Experimental results

[experimental] Zn2SiO4 (willemite, R-3, hexagonal axes, 126 atoms per cell): volume of the conventional unit cell = 1569 Å³
[experimental] B4C (rhombohedral, R-3m, hexagonal axes, Z = 9): volume of the conventional unit cell = 327.8 Å³